First-principles data

Calculations on MoNi2Au (P4/mmm) with DFT (r2SCAN) yield an average Bader volume of Mo of 13.7 Å3, an average Bader volume of Ni of 11.6 Å3 and an average Bader volume of Au of 16.9 Å3.
Calculations on Y3Sc3RhSi2 (Amm2) with DFT (r2SCAN) yield a modulus of rigidity of 47.7 GPa, a Young's modulus E of 120 GPa, a ν of 0.26, a calculated density of 4.57 g cm⁻³, a bulk modulus −V(∂P/∂V) of 82.3 GPa and a universal anisotropy of 0.28.
With r2SCAN+rVV10, we obtain for Fd-3m PrMg2(111) on R3m InSe(0001) (remark: this method failed a lab check: work of separation) a W_sep of 1.79 J m-2.
Calculations on ScCu2Zn (P6_3/mmc) with DFT (r2SCAN) yield an average Bader volume of Sc of 11.1 Å3, an average Bader volume of Cu of 16.6 Å3 and an average Bader volume of Zn of 15.9 Å3.
Calculations on KNaFe2Br8 (P-3) with hybrid DFT (HSE06) yield a computed min. direct gap of 3.13 eV.
Calculations on YScIn2N4 (I4/mmm) with rSCAN yield a hole effective mass (harmonic mean over directions) of 0.591 m_e.
Calculations on the (01-12) facet of Ca3CoIrO6 (R-3c) (O-terminated, with Ca beneath, from the bulk band edges) with DFT (r2SCAN) yield a CBM depth below vacuum of 4.25 eV.
Calculations on SrBe2P2 (I4/mmm) with PET-OMat-S (machine-learned potential) yield a bulk modulus B of 65 GPa.
With r2SCAN+U, we obtain for RbTlNpF6 (P-31c) a magnetization of 0.18 T.
Calculations on C18H22N4O4 (P-1) with r2SCAN+rVV10 yield an occupation n_2p per N atom of 3.4 and a centroid of the occupied N 2p PDOS (E_VBM = 0) of -4.03 eV.
Calculations on the (131) facet of RuGa2 (Fddd) with DFT (r2SCAN) yield a specific surface energy of 1.68 J m-2.
With rev-vdW-DF2, we obtain for W2MoSe6 (P-6m2) (-0.75% biaxial strain in the (0001) plane) a hole effective mass (harmonic mean over directions) of 1.068 m_e, a strain energy E_s of 1.712 meV per atom and an avg. in-plane stress (+ = tension) of -1.652 GPa.
Calculations on Nb on AlSb(001) with DFT (r2SCAN) yield an interfacial energy σ of 0.601 J m-2.
With r2SCAN+SOC, we obtain for ZrRu2N3 (P4/mmm) a net magnetic moment μ of 0.30 Bohr magnetons per atom.
With DFT (r2SCAN), we obtain for Ca2Pd2Cu (Immm) a calcium 3d density of states at the Fermi energy per eV per calcium atom of 0.22, a palladium 4d density of states at the Fermi energy per eV per palladium atom of 0.11 and a copper 3d density of states at the Fermi energy per eV per copper atom of 0.091.
Calculations on W2V2Si3Ge (Pm) with mBEEF yield a D(E) averaged from about 0.2 eV below to about 0.2 eV above E_F of 0.577 states/eV per atom.